Calculations on 1T-HfS2 in P-3m1 (+4.5% shear strain between [1-100] and [11-20]) with rVV10 yield an E_strained − E_unstrained of 8.060 meV atom⁻¹ and a shearing stress (τ) of 2.533 GPa.
With HSE06, we obtain for RbCrO₂ in R3̄m a theoretical band gap of 4.18 eV.
With r2SCAN+rVV10, we obtain for ZnGa2As2 in P3 an enthalpy of formation of -0.30 eV atom⁻¹.
With r2SCAN with HSE06's shift, we obtain for amorphous Ge₄₂P₈Se₃₁Te₁₉ (remark: a learned potential made the glass) a n (λ = 1550 nm) of 3.949.
Calculations on Cs2UO4 in I4/mmm with r2SCAN shifted to the HSE06 gap yield a n(0) of 1.89, an electronic contribution to the dielectric constant of 3.58, a 589 nm refractive index of 1.94, a birefringence Δn at long wavelengths of 0.021, a birefringence Δn at 589 nm of 0.005 and a νd of 28.
With r2SCAN, we obtain for CaIrPtSi₂ in I4̄m2 an average QTAIM atomic volume of Ca of 12.5 Å³, an average QTAIM atomic volume of Ir of 22.3 Å³, an average QTAIM atomic volume of Pt of 22.0 Å³ and an average QTAIM atomic volume of Si of 13.5 Å³.
With r2SCAN, we obtain for ordered TiGe₀.₅Si₁.₅ in Pmmn a thermal expansion coefficient along the a axis at 300 K of 10.3 ×10⁻⁶ K⁻¹, a coefficient of linear thermal expansion (CLTE) parallel to b at 300 K of 7.6 ×10⁻⁶ K⁻¹ and a c-axis CTE at 300 K of 11.0 ×10⁻⁶ K⁻¹.
With r2SCAN, we obtain for La₆RhIn₃ in Pnnm an average QTAIM atomic volume of La of 27.1 Å³, an average QTAIM atomic volume of Rh of 29.7 Å³ and an average QTAIM atomic volume of In of 40.7 Å³.
Calculations on Ba2Nb5O9 in P4/mmm with r2SCAN yield a modulus of elasticity in shear of 116 GPa and an elastic modulus of 290 GPa.
Calculations on Ag₃Ga in P6̄m2 with r2SCAN yield an enthalpy of formation of 0.01 eV atom⁻¹.
Calculations on VNi₉Zn₂ in P4/mmm with r2SCAN yield an elastic constant C11 of 286 GPa, an elastic constant C12 of 168 GPa, an elastic constant C13 of 171 GPa, an elastic constant C33 of 277 GPa, an elastic constant C44 of 139 GPa and an elastic constant C66 of 141 GPa.
With r2SCANh, we obtain for EuVO₄ in I4₁/amd an enthalpy of formation of -3.01 eV atom⁻¹.
With r2SCAN, we obtain for double perovskite La₂MgSnO₆ an elastic constant C11 of 270 GPa, an elastic constant C12 of 102 GPa, an elastic constant C13 of 108 GPa, an elastic constant C22 of 219 GPa, an elastic constant C23 of 94.4 GPa and an elastic constant C33 of 238 GPa.
With r2SCAN+rVV10, we obtain for BaAu₄Bi₄ in P4₂/nmc a 6p-projected electron count per Bi site in the occupied bands of 3.5 and a DOS-weighted average of E − EF over occupied Bi 6p states of -3.26 eV.
Calculations on LaGa₄Al₂ in Immm with r2SCAN yield a ⟨q_Bader⟩(La) of 1.34 e, a ⟨q_Bader⟩(Ga) of -0.91 e and a ⟨q_Bader⟩(Al) of 1.16 e.
With r2SCAN, we obtain for Zr₃Ag₅ in P4/mmm an enthalpy of formation of -0.02 eV atom⁻¹.
With MACE-MPA-0+D3(BJ) (machine-learned potential), we obtain for Cd2SiGeO6 in R-3 (R-3 order with 100% unlike pairs) an enthalpy of formation of -1.93 eV atom⁻¹.
Calculations on the (010) face of TaW₂Mo in Immm (4.5 Å film) with PBEsol yield an electronic density of states near the Fermi level (within about 0.2 eV) of 1.280 states/eV per atom.
With r2SCAN, we obtain for ZnTi₄N₃ in P6₃/mmc an Eliashberg coupling constant λ of 0.73, a percentage of the electron-phonon coupling constant λ from the three lowest branches of 42 %, a SC transition temperature (Tc) of 4.8 K, a superconducting critical temperature Tc (anisotropic calculation) of 7.6 K, a Tc^McMillan of 5.9 K and an Allen–Dynes Tc of 6.1 K.
Calculations on Nb₆CrRh in I4/mmm with r2SCAN yield an imaginary part of the interband dielectric function at 3 eV of 20 and an imaginary part of the interband dielectric function at 5 eV of 17.
With r2SCAN+rVV10, we obtain for Ba₂ZnSbSe₅ in Cmc2₁ a PDOS(EF) of barium 5d orbitals per eV per atom of Ba of 0.098, a PDOS(EF) of zinc 3d orbitals per eV per atom of Zn of 0.013, a PDOS(EF) of antimony 5s orbitals per eV per atom of Sb of 0.56, a PDOS(EF) of antimony 5p orbitals per eV per atom of Sb of 0.042 and a PDOS(EF) of selenium 4p orbitals per eV per atom of Se of 0.46.
With r2SCAN, we obtain for FePt₁₂Cu₃ in P4/mmm a modulus of elasticity in shear of 79.9 GPa, an elastic modulus of 216 GPa, a Poisson ratio of 0.35, a calculated density of 18.5 g cm⁻³, a bulk modulus B of 245 GPa and a universal elastic anisotropy index of 0.47.
Calculations on In₂Ga₅P₇ in R3m (+4.5% uniaxial strain along [0001]) with r2SCAN yield a V/N of 22.4 Å3/atom.
Calculations on La₉Sb₁₆Br₃ in P6₃/m with r2SCAN+rVV10 yield a ΔE_hull of 0.0 meV atom⁻¹, a cohesive energy of 4.37 eV atom⁻¹, a calculated density of 6.68 g cm⁻³ and a ΔEf with SOC of -1.252 eV atom⁻¹.